Computed values

Formula; Space group; Case; Functional; Remark; Result
LaNiAu2; No. 63; -; r2SCAN; -; Fermi-level density of states g(EF) in the presence of SOC 0.54 per eV per atom
Pt8Ga3Ge; No. 6; -; r2SCAN; -; product of resistivity and electron mean free path along the least favourable axis 37.4 ×10⁻¹⁶ Ω m²
ScZrFe2; Fm-3m; -; r2SCAN; -; formation energy from the elements 0.04 eV per atom
Bi4Sb2Se3; No. 164; on the lattice of Bi4As2Se3; rVV10; without LO-TO splitting; highest phonon wavenumber at q = 0 (without LO–TO splitting) 160 cm^-1
Na2PaTi2S6; No. 12; -; r2SCAN; -; "Pa 6d contribution to N(EF) in states per eV per Pa atom 0.042; Pa 5f contribution to N(EF) in states per eV per Pa atom 0.52; Ti 3d contribution to N(EF) in states per eV per Ti atom 0.75; S 3p contribution to N(EF) in states per eV per S atom 0.042"
Sr5LaZn6; Cmmm; -; r2SCAN; -; "elastic constant C44 22.9 GPa; elastic constant C55 23.4 GPa; elastic constant C66 16.2 GPa"
Ti2CoNiPt2Al2; No. 115; -; r2SCAN; -; "Ti 3d contribution to N(EF) in states per eV per Ti atom 0.70; Co 3d contribution to N(EF) in states per eV per Co atom 0.13; Ni 3d contribution to N(EF) in states per eV per Ni atom 0.87; Pt 5d contribution to N(EF) in states per eV per Pt atom 0.25; Al 3p contribution to N(EF) in states per eV per Al atom 0.19"
Ag4SiO4; P42/n; interstitial Si; DD-RSH-CAM; -; "(4+/3+) level relative to the valence band maximum 0.89 eV; (4+/3+) level's depth below the conduction band minimum 1.62 eV; (3+/2+) level relative to the valence band maximum 1.32 eV; (3+/2+) level's depth below the conduction band minimum 1.20 eV"
MgSe2O6F2; P-3; -; r²SCAN+rVV10; -; "DOS effective mass md* of the conduction band 0.69 m_0; Nc at 300 K 1.4e+19 cm⁻³; energy difference between the first and second conduction bands 1.15 eV; hole mass 8.5 m_0; valence-band density-of-states effective mass 21 m_0; effective density of states at the valence band edge at 300 K 2.5e+21 cm⁻³"
ordered SiSe1.5S0.5; No. 8; N-on-Se substitution (NSe), site 2a at 0.37 0 0.09, in the growth that favours it most; r²SCAN+rVV10 with HSE06 band edges; further charges may be stable; formation energy with the Fermi level at midgap 2.27 eV
Zr2CoSi; No. 26; -; r2SCAN; -; Fermi-level density of states 0.52 per eV per atom
Zr4TiZn3; No. 123; -; r2SCAN; -; "Zr 4d orbital occupancy per atom 3.4; barycentre of the filled part of the Zr 4d band referenced to the Fermi energy -1.48 eV; Ti 3d orbital occupancy per atom 2.9; barycentre of the filled part of the Ti 3d band referenced to the Fermi energy -0.94 eV; Zn 3d orbital occupancy per atom 9.9; barycentre of the filled part of the Zn 3d band referenced to the Fermi energy -7.17 eV"
Pt2Co3Cu3; C222; -; MACE-MPA-0 (machine-learned potential); doubtful: the cell and its end members may not have kept one structure; mixing enthalpy with respect to I4/mmm PtCu3 and I4/mmm PtCo3 96.10 meV per atom
Hf4SnS7Se3; P3m1; neutral Se vacancy (site 2 of 3), 45-atom cell, from the pure elements; r²SCAN+D3(BJ); -; formation energy 3.86 eV
MgSnO3; No. 11; -0.8% uniaxial strain along [010]; HSE06; -; lowest q = 0 optical phonon frequency ν_opt (minus sign if imaginary) 94.01 cm^-1
MgZr2Rh; No. 99; +1.5% uniaxial strain along [110]; MS-B86bl; -; "electronic DOS in a window of about ±0.2 eV centered on the Fermi energy 0.498 states/eV per atom; avg. Fermi velocity vF 3.941 10⁵ m/s; ΔE vs. the undeformed cell 1.644 meV per atom; uniaxial stress (tension positive) 1.905 GPa"
CaSn2S3; No. 139; -; HSE06; -; calculated smallest direct gap 0.605 eV
InBO3(10-11)/InGaZnO4(11-20); -; -; r²SCAN+rVV10 with HSE06 band edges; -; "ΔEv (InBO3 relative to InGaZnO4) -0.26 eV; ΔEc (InBO3 relative to InGaZnO4) 1.51 eV"
TlMgGa4O8; No. 216; -; r2SCAN; -; net magnetization 0.00 μB/atom
TaNb2Au2; I4/mmm; -; r2SCAN; -; Fermi-level density of states g(EF) in the presence of SOC 0.71 per eV per atom
Lu3TlC; No. 221; on the lattice of La3TlC; LDA; -; lowest q = 0 optical phonon frequency ν_opt (minus sign if imaginary) 28.38 cm^-1
VO; No. 129; -; HSE06; -; lowest q = 0 optical phonon frequency ν_opt (minus sign if imaginary) 35.39 cm^-1
amorphous Ge25As14Se61; -; -; r²SCAN+rVV10; a learned potential made the glass; "⟨Z*⟩ of As 1.41 e; ⟨Z*⟩ of Ge 2.35 e; ⟨Z*⟩ of Se -1.29 e"
Ca5Pd4Pt; No. 123; -; r2SCAN; -; "interband part of Im ε(ω) at a photon energy of 3 eV 5.3; interband part of Im ε(ω) at a photon energy of 5 eV 3.4"